Computed values

- Ca2P2Se6 (P2_1/c): derived from DFT (r2SCAN) r2SCAN mean-field band gap underlying one-shot GW 2.61 eV